TiIn2C (P3m1); r2SCAN; magnetic moment per atom 0.00 μB/atom
NdPdScTe3 (P21/m); r²SCAN+rVV10; spectral reflectance R(λ) at 450 nm 41 %; spectral reflectance R(λ) at 550 nm 43 %; spectral reflectance R(λ) at 633 nm 44 %; spectral reflectance R(λ) at 650 nm 44 %